Simulation summary

| Crystal | Symmetry | Case | Method | Remark | Result |
|---|---|---|---|---|---|
| monoclinic NaCu₄F₈ (sodium copper fluoride) | C2/m | - | r²SCAN | - | minimum Cu–F interatomic distance 1.95 angstrom; minimum Na–F interatomic distance 2.34 angstrom |
| orthorhombic GaGeF₅ | Immm | p-type carriers | HSE06+SOC | - | thermoelectric power at 300 K and a carrier density of 1e+18 cm⁻³ 666 μV K⁻¹; thermoelectric power at 300 K and a carrier density of 1e+19 cm⁻³ 468 μV K⁻¹; thermoelectric power at 300 K and a carrier density of 1e+20 cm⁻³ 274 μV K⁻¹; thermoelectric power at 300 K and a carrier density of 1e+21 cm⁻³ 105 μV K⁻¹ |
| monoclinic intermetallic Y₃RhAu | P2₁/c | - | r²SCAN | - | ρ × λ (worst axis) 48.0 ×10⁻¹⁶ Ω m² |
| CrB-type strontium monosilicide | - | (110)-oriented surface, terminated by Sr over Si | r²SCAN | - | half the trace of the surface stress tensor (tensile positive) 1.1 N/m |
| trigonal CsYSnBr₆ (cesium yttrium tin bromide) | P312 | - | r2SCAN+rVV10 | - | cesium electric field gradient (Vzz) -0.87 ×10²¹ V/m²; asymmetry parameter of the electric field gradient at Cs 0.00; magnitude of the Cs quadrupole coupling constant 0.072 MHz; highest nuclear quadrupole resonance frequency of cesium 0.015 MHz; yttrium electric field gradient (Vzz) -0.90 ×10²¹ V/m²; asymmetry parameter of the electric field gradient at Y 0.00 |
| K2TiSi3O9 | R3 | - | r2SCAN+SOC | - | SOC-corrected r2SCAN band gap 3.97 eV |
| Pr2PdAs2 | P63/mmc | - | r²SCAN | 4f moments left out | net spin moment 0.00 μB per atom |
| triclinic Na₁₄Cd₃Sb₄O₂₀ | P1̄ | - | r²SCAN | - | compression modulus 81 GPa |
| farringtonite Mg3(PO4)2 | P21/c | - | r²SCAN | - | frequency of the strongest IR mode 1080 cm-1; highest infrared intensity among the vibrational modes 1674 km/mol; total infrared intensity 7860 km/mol; ωLO,max 1192 cm-1 |
| trigonal MgPb₃Sn₂Se₆ (magnesium lead tin selenide) | P3m1 | - | rSCAN | doubtful: the gap is so narrow that the bands may be inverted | orientationally averaged effective hole mass (harmonic average) 0.130 m0 |
| monoclinic Y₆Si₂BiTe₃ | C2/m | - | r2SCAN+rVV10 | - | perceptual lightness L* 66; CIELAB a* 1; CIELAB b* 1; CIE 1976 a,b chroma 2 |
| tetragonal Cs₄OI₂ | I4/mmm | - | r2SCAN+rVV10 | - | calculated direct gap Eg,dir with spin-orbit coupling included 1.21 eV |